Q: What does PBEsol give for Si: silicon with 1 B and 2 O added, and 2 Si removed, in charge state −1, structure 7c752b?
A: The energy from the start is 0.29 eV.